## Sb2S2Se in R-3m, No. 166, -2.25% biaxial strain in (0001), no Poisson relaxation
r2SCAN+D3(BJ) results
avg. in-plane stress (+ = tension): -3.092 GPa